At the r2SCAN+DMFT at 600 K with a fixed double counting level, B2 NiZn shows a relative DMFT spectral weight of the magnetic ions at the poorer gap edge (taken as 0 for no gap or a gap set by a wide band) of 0.00 % and an electronic heat capacity coefficient by DMFT of 3.08 mJ/(mol K²).
According to PBEsol+DMFT at 600 K with a fixed double counting, VNiAl in P4mm (double counting: fixed, bands: pbesol, kelvin: 600) has a relative DMFT spectral weight of the magnetic ions at the poorer gap edge (taken as 0 for no gap or a gap set by a wide band) of 0.00 % and an electronic heat capacity coefficient by DMFT of 14.58 mJ/(mol K²).
At the r2SCAN+DMFT at 600 K with a fixed double counting level, Co3GaGe3 in F222 (double counting: fixed, bands: r2scan, kelvin: 600) shows a relative DMFT spectral weight of the magnetic ions at the poorer gap edge (taken as 0 for no gap or a gap set by a wide band) of 0.00 % and an electronic heat capacity coefficient by DMFT of 2.1 mJ/(mol K²).
At the PBEsol+DMFT at 600 K with a fixed double counting level, Y2Mn3Ni in R-3m, No. 166 (double counting: fixed, bands: pbesol, kelvin: 600) shows a relative DMFT spectral weight of the magnetic ions at the poorer gap edge (taken as 0 for no gap or a gap set by a wide band) of 0.00 % and an electronic heat capacity coefficient by DMFT of 28.8 mJ/(mol K²).
At the r2SCAN+DMFT at 600 K with a fixed double counting level, ZrNi2Al5 in I4/mmm, No. 139 shows a relative DMFT spectral weight of the magnetic ions at the poorer gap edge (taken as 0 for no gap or a gap set by a wide band) of 0.00 % and an electronic heat capacity coefficient by DMFT of 5.44 mJ/(mol K²).
At the r2SCAN+DMFT at 600 K with a fixed double counting level, Ti5SnSb2 in I4/mcm shows a relative DMFT spectral weight of the magnetic ions at the poorer gap edge (taken as 0 for no gap or a gap set by a wide band) of 0.00 % and an electronic heat capacity coefficient by DMFT of 23.68 mJ/(mol K²).
According to PBEsol+DMFT at 600 K with a fixed double counting, Ti5Mn4 in P-31m, No. 162 (double counting: fixed, bands: pbesol, kelvin: 600) has a relative DMFT spectral weight of the magnetic ions at the poorer gap edge (taken as 0 for no gap or a gap set by a wide band) of 0.00 % and an electronic heat capacity coefficient by DMFT of 30.6 mJ/(mol K²).
At the PBEsol+DMFT at 600 K with a fixed double counting level, Ti2GeN in P63/mmc, No. 194 shows a relative DMFT spectral weight of the magnetic ions at the poorer gap edge (taken as 0 for no gap or a gap set by a wide band) of 0.00 % and an electronic heat capacity coefficient by DMFT of 5.76 mJ/(mol K²).
According to r2SCAN+DMFT at 600 K with a fixed double counting, TiNbMn4 in P63mc (double counting: fixed, bands: r2scan, kelvin: 600) has a relative DMFT spectral weight of the magnetic ions at the poorer gap edge (taken as 0 for no gap or a gap set by a wide band) of 0.00 % and an electronic heat capacity coefficient by DMFT of 28.8 mJ/(mol K²).
According to PBEsol+DMFT at 600 K with a fixed double counting, Nb10V14InSn7H2 in Cmmm, No. 65 (double counting: fixed, bands: pbesol, kelvin: 600) has a relative DMFT spectral weight of the magnetic ions at the poorer gap edge (taken as 0 for no gap or a gap set by a wide band) of 0.00 % and an electronic heat capacity coefficient by DMFT of 177 mJ/(mol K²).
According to PBEsol+DMFT at 600 K with a fixed double counting, α2-Ti3Ga has a relative DMFT spectral weight of the magnetic ions at the poorer gap edge (taken as 0 for no gap or a gap set by a wide band) of 0.00 % and an electronic heat capacity coefficient by DMFT of 8.76 mJ/(mol K²).
At the PBEsol+DMFT at 600 K with a fixed double counting level, alpha-MoSi2 in I4/mmm, No. 139 shows a relative DMFT spectral weight of the magnetic ions at the poorer gap edge (taken as 0 for no gap or a gap set by a wide band) of 0.00 % and an electronic heat capacity coefficient by DMFT of 0.57 mJ/(mol K²). As measured, MoSi2 (I4/mmm) has a Sommerfeld coefficient of 0.57 mJ/(mol K²) (low-temperature specific heat).